Simulation summary

Task: estimate the a learned potential, quasi-harmonic to first order, on a structure that the potential relaxed and DFT didn't result for Ca4ScRh6P6 (Im-3m, #229).
Answer: mean linear thermal expansion at 300 K by a learned potential 9.7 10⁻⁶/K, mean linear thermal expansion from 300 to 1000 K by a learned potential 10.4 10⁻⁶/K, mean Grüneisen parameter at 300 K by a learned potential 1.68, thermal pressure coefficient at 300 K by a learned potential 3.83 MPa/K, thermal expansion along a at 300 K by a learned potential 9.7 10⁻⁶/K and thermal expansion along b at 300 K by a learned potential 9.7 10⁻⁶/K

Q: What does PET-OMAD, quasi-harmonic to first order (on a structure that the potential relaxed and DFT didn't) give for NbPtGe (Pnma, #62)?
A: The mean linear thermal expansion at 300 K by a learned potential is 11.2 10⁻⁶/K, the mean Grüneisen parameter at 300 K by a learned potential is 2.49, the thermal expansion along a at 300 K by a learned potential is -19.6 10⁻⁶/K, the thermal expansion along b at 300 K by a learned potential is 41.4 10⁻⁶/K and the thermal expansion along c at 300 K by a learned potential is 11.8 10⁻⁶/K.